Simulation summary

Al3AsIn4P6 [Cm, #8] by r²SCAN => mean As-site bond distance (CN = 4) 2.540 angstrom